First-principles data

Calculations on CaY2O4 in Fd-3m with r2SCAN, harmonic, at constant volume yield a harmonic heat capacity at 298 K by r2SCAN of 142.8 J/(mol K).
Calculations on CrH16C8O2Br2 in P-1 with r2SCAN+rVV10 yield a vibrational entropy (50 K) of 46 J/(mol K), a vibrational entropy (100 K) of 125 J/(mol K), a vibrational entropy (200 K) of 246 J/(mol K), a vibrational entropy (298 K) of 336 J/(mol K), a vibrational entropy (600 K) of 574 J/(mol K) and a vibrational entropy (1000 K) of 821 J/(mol K).
Calculations on Ti5C3Si2 in C2/m with PBEsol+DMFT yield an electronic heat capacity coefficient γ of 6.44 mJ/(mol K²).
With r²SCAN, we obtain for CaZn2GaAl in I-4m2 an energy above hull of 25 meV/atom, a cohesive energy of 2.65 eV/atom, a states at Fermi level of 0.34 per eV per atom, an unenhanced Sommerfeld coefficient of 4.00 mJ/(mol K²) and a density of 4.73 g/cm³.
With PBEsol+DMFT, we obtain for WNi3Mg2 in P4/mmm an electronic heat capacity coefficient γ of 9.498 mJ/(mol K²).
With r2SCAN+rVV10, we obtain for TaNbCTe2 in P3m1 an energy above hull of 25 meV/atom, a cohesive energy of 6.16 eV/atom, a states at Fermi level of 0.18 per eV per atom, an unenhanced Sommerfeld coefficient of 2.10 mJ/(mol K²), a density of 9.08 g/cm³ and a formation energy with spin-orbit coupling of -0.586 eV/atom.
With r2SCAN+rVV10, we obtain for amorphous Zr0.88Y0.12O1.34N0.4 (remark: a learned potential made the glass) a vibrational entropy at 300 K of 2.30 k_B per atom and a zero-point energy of 67.3 meV/atom.
With r²SCAN, we obtain for BiMg2IrO8 in Cmmm a vibrational entropy (50 K) of 14 J/(mol K), a vibrational entropy (100 K) of 50 J/(mol K), a vibrational entropy (200 K) of 137 J/(mol K), a vibrational entropy (298 K) of 216 J/(mol K), a vibrational entropy (600 K) of 392 J/(mol K) and a vibrational entropy (1000 K) of 538 J/(mol K).